Calculated properties

We ran r2SCAN meta-GGA on SrMgP$_{2}$O$_{7}$ (P2$_{1}$/c, No. 14) and found that its m$_{h}$* (4° from a) is 5.1 m₀, its hole eff. mass (b direction) is 9.7 m₀ and its m* of holes at 4° from the normal to (001) is 36 m₀.
When VS$_{2}$ (P$\bar{6}$m2, No. 187) is calculated with r2SCAN+D3(BJ), the density is 3.554 g/cm³, the average nearest-neighbor distance is 2.351 Å, the lattice constant a is 3.167 Å, the c is 18.57 Å and the average V-site bond length (6 nearest neighbors) is 2.351 Å.
When ordered Ba$_{1.5}$Ca$_{1.5}$MoN$_{4}$ (P2$_{1}$2$_{1}$2$_{1}$, No. 19) is calculated with HSE06 hybrid DFT, the computed VBM–CBM gap is 3.30 eV.
When La$_{3}$Pd$_{4}$Ga$_{2}$ (C2/m, No. 12) is calculated with r2SCAN meta-GGA, the worst-axis resistivity scaling figure of merit ρ$_{0}$ × λ is 28.5 ×10⁻¹⁶ Ω m².
We ran r2SCAN meta-GGA on Mg$_{2}$IrIn$_{3}$ (P6$_{3}$/mmc, No. 194) and found that its average volume of magnesium atoms by Bader partitioning is 8.1 Å^3, its average volume of iridium atoms by Bader partitioning is 31.8 Å^3 and its average volume of indium atoms by Bader partitioning is 25.9 Å^3.
We ran r2SCAN+rVV10 on Fm-3m BaS(100) on P63mc AlN(10-10) and found that its work per unit area to separate the interface into two free surfaces is 0.822 J/m2, its minimum interfacial distance is 2.43 Å and its interface dipole potential is -1.40 eV.
We ran r2SCAN meta-GGA on Li$_{5}$AlO$_{4}$ (Pmmn, No. 59) (at 600 K) and found that its frequency ω at which the normalized cumulative κ$_{L}$ of 100 nm grains reaches 50% is 125 1/cm and its frequency ω at which the normalized cumulative κ$_{L}$ of 100 nm grains reaches 90% is 339 1/cm.
When In6I5Br (C2/m) is calculated with r2SCAN+rVV10, the electric field gradient V$_{zz}$ at Br is -4.94 ×10²¹ V/m², the asymmetry parameter η of the Br EFG tensor is 0.33, the magnitude of the Br quadrupole coupling constant is 36.9 MHz and the highest Br NQR frequency is 18.8 MHz.
When Zr$_{3}$RuB$_{7}$ (Cmcm, No. 63) is calculated with r2SCAN meta-GGA, the interband ε$_{2}$ at 3 eV is 15 and the interband ε$_{2}$ at 5 eV is 9.9.
When SrGe$_{4}$O$_{9}$ (P321, No. 150) is calculated with r2SCAN shifted to the HSE06 gap, the direct absorption edge (α = 1 μm⁻¹) is 5.34 eV, the computed blueshift of the absorption onset from the bandgap is 0.13 eV, the direct absorption edge (α = 10 μm⁻¹) is 6.20 eV, the absorption coefficient at 589 nm from direct transitions is 0.00 per μm and the photovoltaic efficiency limit of a 0.5 μm film from direct optical transitions is 0.0 %.
We ran r2SCAN meta-GGA on Y$_{2}$Pd$_{3}$AgSn$_{4}$ (P$\bar{4}$m2, No. 115) and found that its modulus of elasticity in shear is 23.1 GPa, its Young's modulus is 64.3 GPa, its Poisson coefficient is 0.39, its density is 8.20 g/cm³, its bulk modulus of elasticity is 97.3 GPa and its universal anisotropy index A^U is 0.43.
We ran r2SCAN+rVV10 on Cd$_{2}$GeSe$_{4}$ (I$\bar{4}$2m, No. 121) and found that its computed direct gap E$_{g}$,dir is 1.860 eV.
When Bi2S2BrI (Pmm2) is calculated with r2SCAN+D3(BJ), the electron effective mass is 0.20 m₀.
We ran r2SCAN+rVV10 on C$_{14}$H$_{19}$NO$_{5}$ (P1, No. 1) and found that its electron effective mass for density of states calculations is 17 m₀, its effective density of states in the conduction band at 300 K is 1.8e+21 cm^-3, its energy of the next conduction band above the lowest one is 1.20 eV, its effective mass (holes) is 8.4 m₀, its density of states effective mass of holes is 9.4 m₀ and its effective density of states in the valence band at 300 K is 7.2e+20 cm^-3.
When Li$_{3}$BN$_{2}$ (I4$_{1}$/amd, No. 141) is calculated with r2SCAN meta-GGA, the electric field gradient V$_{zz}$ at B is -3.53 ×10²¹ V/m², the asymmetry parameter η of the B EFG tensor is 0.01, the magnitude of the B quadrupole coupling constant is 3.46 MHz, the highest B NQR frequency is 1.73 MHz, the electric field gradient V$_{zz}$ at N is 1.07 ×10²¹ V/m² and the asymmetry parameter η of the N EFG tensor is 0.04.
We ran r2SCAN meta-GGA on SrZn$_{2}$ (Imma, No. 74) and found that its electric field gradient V$_{zz}$ at Sr is 2.27 ×10²¹ V/m², its asymmetry parameter η of the Sr EFG tensor is 0.29, its magnitude of the Sr quadrupole coupling constant is 16.7 MHz, its highest Sr NQR frequency is 2.77 MHz, its electric field gradient V$_{zz}$ at Zn is 1.87 ×10²¹ V/m² and its asymmetry parameter η of the Zn EFG tensor is 0.70.